Simulation summary

At the Stillinger-Weber (force field) level, cubic Hg4SSe3 (space group P-43m) shows a unit-cell volume (8 atoms) of 218.8 Å³.

At the DFT (r2SCAN) level, tetragonal AgNdAs2 (space group P4/nmm) shows a volume of the conventional unit cell (8 atoms) of 173.8 Å³ and a volume per atom of 21.72 Å³.

At the DFT (r2SCAN) level, monoclinic Al2Sr3Li2ON4 (space group P21/c) shows a volume of the conventional unit cell of 648.5 Å³ and a number of atoms in the cell of 48.

According to SevenNet-l3i5 (machine-learned potential), Ta7V (space group R-3m) has a unit cell volume (hexagonal axes) of 426.9 Å³, a number of formula units Z of 3 and a volume per atom of 17.79 Å³.